Task: estimate the MACE-MPA-0 (machine-learned potential) result for Mo5Cr (space group C2/m, #12).
Answer: average volume per atom 15.1 Å3/atom

Q: What does DFT-r2SCAN give for CuMg30AlO32 (space group P4/mmm)?
A: The average volume per atom is 9.3 Å3/atom.

Task: estimate the DFT-r2SCAN result for Gd3MgAlS7 (space group P63, #173).
Answer: average volume per atom 21.3 Å3/atom

Q: What does DFT-r2SCAN give for Ru2BC (space group P-6m2, #187) (1 + 1 superlattice)?
A: The average volume per atom is 9.9 Å3/atom.

Q: What does DFT-r2SCAN give for ZrNi6Ga (space group P4/mmm, #123)?
A: The average volume per atom is 11.9 Å3/atom.

Q: What does DFT-PBEsol give for TiNi3Al5 (space group Imm2, #44)?
A: The average volume per atom is 15.1 Å3/atom.

Q: What does DFT-r2SCAN give for Sc5Zr4TiCo5Ni5As10 (space group R3m, #160)?
A: The average volume per atom is 16.1 Å3/atom.

Q: What does r²SCAN+D3(BJ) give for Bi4S3Te3 (space group Cm, #8)?
A: The average volume per atom is 30.2 Å3/atom.